* half-Heusler ScNiSb (space group F-43m): HSE06 with spin-orbit coupling overall uniaxial spin fraction at the conduction band minimum in HSE06 33 %, valley splitting energy at the top of the valence band with the HSE06 hybrid functional 0.000 meV, HSE06+SOC band gap indirectness (E_dir − Eg) 1.21 eV